Calculated properties

| Compound | Symmetry | Method | Result |
|---|---|---|---|
| L12 AgCu3 | - | HSE06 hybrid DFT | unit-cell volume 53.93 Å³; number of formula units Z 1 |
| Ru3W | P-6m2 | r2SCAN meta-GGA | unit-cell volume (Z = 1) 56.52 Å³ |
| TiBr4 | Pa-3 | PET-MAD (a learned potential that was trained on r2SCAN), at its own relaxed structure and not DFT's | unit-cell volume 1498 Å³; number of formula units Z 8 |
| GaPd6Nb | P4/mmm | DFT (PBEsol) | unit-cell volume (Z = 1) 117.4 Å³; volume per atom 14.67 Å³ |
| Cd3HgTe4 | P3m1 | DFT (PBEsol) | unit-cell volume 549.4 Å³; number of atoms in the cell 16 |
| Bi2In4Ba | P4_2/mnm | DFT (PBEsol) | unit-cell volume (Z = 2) 440.4 Å³; volume per atom 31.46 Å³ |
| Sn2NaRbSb2 | P3m1 | r2SCAN+rVV10 | unit-cell volume 207.5 Å³; number of atoms in the cell 6 |
| Ti2Zn3Ga | Pmm2 | r2SCAN meta-GGA | unit-cell volume 89.82 Å³; number of formula units Z 1 |
| AuAgB2C2 | P-3m1 | rev-vdW-DF2 | unit-cell volume 66.70 Å³; number of atoms in the cell 6; volume per atom 11.12 Å³ |
| Nb3Ta5C8 | R3m | PET-OMAD-S (machine-learned potential) | unit-cell volume (hexagonal axes, 48 atoms) 526.9 Å³ |
| NaHSeO4 | P21/c | MACE-MPA-0+D3(BJ) (machine-learned potential) | unit-cell volume (Z = 4) 371.1 Å³ |
| In31AgTe16Se32 | Cm | r2SCAN+rVV10 | unit-cell volume (Z = 2) 5366 Å³ |
| SiGe | Iba2 | SevenNet-l3i5 (machine-learned potential) | unit-cell volume 320.8 Å³; number of formula units Z 8; volume per atom 20.05 Å³ |
| Cd3STe2 | Imm2 | Stillinger-Weber (force field) | unit-cell volume (12 atoms) 367.9 Å³; volume per atom 30.66 Å³ |
| AlAs | Cmcm | WC | unit-cell volume 145.7 Å³; number of formula units Z 4 |
| K4SeS2 | R-3m | r2SCAN meta-GGA | unit-cell volume (hexagonal axes) 665.7 Å³; number of formula units Z 3 |
| Mg3Ge9B36C | R3m | HSEsol | unit-cell volume (hexagonal axes, Z = 3) 1470 Å³ |
| LiBGeS4 | I-4 | DFT-LDA | unit-cell volume 256.7 Å³; number of formula units Z 2 |
| ZnRu3 | P-6m2 | HISS | unit-cell volume 52.94 Å³; number of formula units Z 1; volume per atom 13.23 Å³ |
| Ga4Sr3 | Cmcm | r2SCAN meta-GGA | unit-cell volume (Z = 4) 768.6 Å³; volume per atom 27.45 Å³ |
| Ir3ScB2 | P6/mmm | DFT (PBEsol) | unit-cell volume (6 atoms) 76.20 Å³ |
| MgAg5S4 | Immm | r2SCAN meta-GGA | unit-cell volume (Z = 2) 386.8 Å³ |
| WCrN2 | Pmm2 | SCAN+rVV10 | unit-cell volume (Z = 1) 36.42 Å³ |
| Zn4Au2Pt | Cmmm | r2SCAN meta-GGA | unit-cell volume (Z = 2) 227.8 Å³ |